## triclinic Ga2Pd13 (P-1)
DFT (r2SCAN) results
magnetic moment: 0.00 μB per atom

## MnFe6Al5 (Cmmm)
DFT (r2SCAN) results
magnetic moment: 0.00 μB per atom

## orthorhombic Bi2CdEu2 (Cmc2_1)
DFT (r2SCAN) results
magnetic moment: 2.80 μB per atom

## tetragonal Rh2NpGe2 (I4/mmm)
hybrid DFT (HSE06) results
magnetic moment: 0.84 μB per atom

## tetragonal V2YYbO8 (I-4m2)
DFT (r2SCAN) results
magnetic moment: 0.00 μB per atom

## rhombohedral GaLaTe2 (R-3m)
DFT (r2SCAN) results
magnetic moment: 0.00 μB per atom

## Na2Hf3O6(O2) (C2/m)
hybrid DFT (HSE06) results
magnetic moment: 0.00 μB per atom

## AlTiTaO6 (P321)
hybrid DFT (HSE06) results
magnetic moment: 0.00 μB per atom

## rhombohedral HgPd8K3 (R3m)
BEEF-vdW results
magnetic moment: 0.00 μB per atom

## perovskite CrTlO3
DFT (r2SCAN) results
magnetic moment: 0.00 μB per atom

## triclinic Zr4HfSc7Ba4AsS23 (P1)
r²SCAN+rVV10 results
magnetic moment: 0.00 μB per atom

## (1 0 0) tetragonal NiPt2Fe surface (I-4m2), 3.7 Å film
HISS results
magnetic moment: 1.38 μB per atom